Simulation summary

BiMnVO5 in P-1, (010) surface plane, outermost layer O, subsurface V by r²SCAN+U => directionally averaged tensile surface stress 1.3 N/m
BiGaAl2S6 in C2/c by r²SCAN with spin–orbit coupling => valence-band spin splitting 0.00 meV, α (VB spin splitting) 0.00 eV Å, CB spin splitting 0.00 meV, conduction band spin splitting parameter α_c 0.00 eV Å
CeRhSb in F-43m by r²SCAN => E above hull 29 meV/atom, cohesion energy 5.04 eV/atom, density 8.45 g/cm³, formation energy per atom including spin-orbit coupling -1.064 eV/atom
NdP5O14 in P2_1/c by r²SCAN => m* of holes at 6° from the c-axis 19 mₑ, effective mass of holes in the b direction 23 mₑ
Cu3Au3Ta2Se8 in R3m, element: Cu by the filling of voids (r²SCAN) => inserted Cu per f.u. 3
LaInO3 in P6_3/mmc by HSE => calculated smallest valence-to-conduction band separation at the same k-point 3.94 eV, calculated E_g (with SOC) 3.63 eV
Ba2CaSnSe3S in Pm by r²SCAN => wavenumber of the lowest-lying optical phonon at the Brillouin zone centre (negative if imaginary) 30.91 cm-1
Li2Ti2RhIrGa2 in P-4m2 by r²SCAN => Ti-3d N(E_F) per eV per Ti atom 1.28, Rh-4d N(E_F) per eV per Rh atom 0.41, Ir-5d N(E_F) per eV per Ir atom 0.44, Ga-4s N(E_F) per eV per Ga atom 0.015, Ga-4p N(E_F) per eV per Ga atom 0.70